Calculated properties

* (001) Nb2TaGe6 surface in C222, No. 21, film thickness 6.7 Å: PBEsol+DMFT γ_el 24.147 mJ/(mol K²)
* hexagonal chromium disilicide (CrSi2): r²SCAN heat capacity at 50 K and constant volume 2.4 J/(mol K), heat capacity at 100 K and constant volume 17.7 J/(mol K), heat capacity at 200 K and constant volume 47.1 J/(mol K), heat capacity at 298 K and constant volume 60.0 J/(mol K), heat capacity at 600 K and constant volume 70.8 J/(mol K), heat capacity at 1000 K and constant volume 73.2 J/(mol K) [experiment: heat capacity = 63.6 J/(mol K) (298.15 K)]